Crystal, Symmetry, Case, Functional, Remark, Result
C8H22CeCl3O3, P-1, -, r2SCAN+rVV10, -, nearest-neighbour H–O distance 0.98 Å; nearest-neighbour H–C distance 1.09 Å; nearest-neighbour H–Cl distance 2.09 Å; nearest-neighbour Ce–O distance 2.45 Å
tetragonal trirutile CrO₆Ta₂, -, -, DFT-r2SCAN, -, E_coh (SOC) 6.79 eV atom⁻¹
pseudobrookite-type Ga₂O₅Ti, -, -, DFT-r2SCAN, -, shear modulus 72.5 GPa; Young's modulus 193 GPa; Poisson coefficient 0.33; density ρ 5.00 g/cm^3; hydrostatic bulk modulus 181 GPa; elastic anisotropy (universal index) 0.69
trigonal Cl₆NaPbSc, P3̄1c, -, r2SCAN + SOC, -, valence-band spin-splitting energy 0.00 meV; linear-in-k valence-band spin-splitting parameter 0.00 eV Å; conduction-band spin splitting 0.00 meV; conduction-band spin-splitting constant α 0.00 eV Å
tungsten(110) on a MoSi-terminated pentamolybdenum trisilicide (110) substrate, -, -, r2SCAN+rVV10, -, reversible work per unit area to separate the interface into two free surfaces 5.00 J/m^2; work of adhesion (limited to the metal's work of cohesion) 5.00 J/m^2; wetting angle 74 deg; interlayer distance at the interface 2.07 Å
NaCa3RuO6, R-3c, -, r2SCAN and HSE06, -, εs 16.1
"tetragonal magnesium germanium phosphide (110) grown on tetragonal copper aluminum diselenide (110), coincidence cell 3", -, -, DFT-HSE06, this method missed its lab check, VBM of MgGeP₂ relative to CuAlSe₂ -0.21 eV; CBM of MgGeP₂ relative to CuAlSe₂ -0.44 eV
(010)-oriented orthorhombic Al₄Au₃Pd₃Zn₂ surface, Immm, -, DFT-r2SCAN, -, surface energy γ 1.03 J/m^2
YRh3Si2, Imma, -, DFT-r2SCAN, -, "yttrium 4d occupation number per atom 1.9; yttrium 4d band centre (filled states only, Fermi level at zero) -2.86 eV; rhodium 4d occupation number per atom 8.4; rhodium 4d band centre (filled states only, Fermi level at zero) -3.13 eV; silicon 3p occupation number per atom 2.7; silicon 3p band centre (filled states only, Fermi level at zero) -4.34 eV"
Cs2RuBr5Cl, I4mm, -, r2SCAN+rVV10, -, energy offset ΔE to the next same-spin valence band 0.50 eV
CuAlOSe, P4/nmm, electrons, r2SCAN + SOC, "The undoped crystal's own electrons and holes change the coefficient by 10 μV/K or more up to 10²¹ per cm³ at 300 K, up to 10²¹ at 600 K and up to 10²¹ at 900 K, and the second set's often at heavier doping and lower temperature too. Those values, of which some even have their sign reversed, hang on the overlap, and on giving electrons and holes the same relaxation time. r2SCAN can close a real gap. HSE06 gives these bands no gap", Seebeck coefficient at 300 K and a carrier concentration of 1e+18 cm⁻³ 39 μV/K; Seebeck coefficient at 300 K and a carrier concentration of 1e+19 cm⁻³ 39 μV/K; Seebeck coefficient at 300 K and a carrier concentration of 1e+20 cm⁻³ 38 μV/K; Seebeck coefficient at 300 K and a carrier concentration of 1e+21 cm⁻³ 12 μV/K
monoclinic B₂O₆Pu, C2, -, DFT-HSE06, -, calculated minimum vertical gap between the valence and conduction bands 3.35 eV
tetragonal FePPt, P4/nmm, -, DFT-r2SCAN, -, total DOS at the Fermi energy calculated with SOC 0.41 per eV per atom; E_coh (SOC) 4.64 eV atom⁻¹
monoclinic CPY₄, C2/c, -, r2SCAN+rVV10, -, volume scaling exponent of the magnetic moment -0.46; hydrostatic bulk modulus 59.5 GPa
tetragonal GeHf₂O₈Zr, I4̄2m, -, DFT-r2SCAN, -, εs 23.3
orthorhombic magnesium silicon phosphide (MgSiP₂), Pna2₁, silicon-site arsenic, r2SCAN with HSE06 band edges, -, number of unpaired electrons (q = +1) 0.00; number of unpaired electrons (q = 0) 1; number of unpaired electrons (q = -1) 0.00
Zr(AsO4)F, C2/m, -, DFT-r2SCAN, -, EFG Vzz (Zr) 7.58 ×10²¹ V/m²; EFG asymmetry parameter η at the Zr site 0.69; absolute value of the nuclear quadrupole coupling constant of zirconium 32.3 MHz; position of the highest-frequency peak in the zirconium NQR spectrum 8.98 MHz; EFG Vzz (As) 6.67 ×10²¹ V/m²; EFG asymmetry parameter η at the As site 0.93
Ti5CO2N2, R-3m, -, the RPA on the bulk modulus (on r2SCAN's orbitals), -, RPA bulk modulus 245 GPa
orthorhombic Cs₅P₃Si, Pnma, -, r2SCAN+rVV10, -, average Bader volume per Cs atom 36.8 Å^3; average Bader volume per Si atom 13.1 Å^3; average Bader volume per P atom 41.6 Å^3
cubic bismuth silicon oxide (Bi₁₂SiO₂₀), I23, -, DFT-r2SCAN, -, nearest-neighbour Si–O distance 1.65 Å; nearest-neighbour Bi–O distance 2.08 Å
rhombohedral BiCoPb₇Pd₈Zr₈, R3m, "double counting: fixed, bands: r2scan, kelvin: 600", "r2SCAN+DMFT at 600 K with a fixed double counting, paramagnetic", -, DMFT-calculated electronic gap of the paramagnet 0.0 eV; maximum persistent local magnetic moment along one axis in the paramagnetic state (DMFT) 1.00 μ_B; maximum instantaneous local moment along a single axis (DMFT) 1.50 μ_B
orthorhombic NiSiTe, Pca2₁, hole-type charge carriers, HSE06 + SOC, -, maximum PF/τ at 300 K 19 ×10¹⁰ W/(m K² s); maximum PF/τ at 600 K 52 ×10¹⁰ W/(m K² s); maximum PF/τ at 900 K 72 ×10¹⁰ W/(m K² s)
rhombohedral Bi₃Ga₄S₈Sb, R3̄m, -, DFT-r2SCAN, -, volume per atom 23.3 Å³ per atom
SrNi4As2, R-3m, -, DFT-r2SCAN, -, Im ε_inter at ħω = 3 eV 6.8; Im ε_inter at ħω = 5 eV 6.8